{"formula": "amorphous zinc magnesium germanium tin oxide (Mg/(Zn+Mg+Ge+Sn) = 0.29, Ge/(Zn+Mg+Ge+Sn) = 0.16, Sn/(Zn+Mg+Ge+Sn) = 0.05)", "xc": "r²SCAN", "remark": "a learned potential made the glass", "static dielectric constant": 10.934}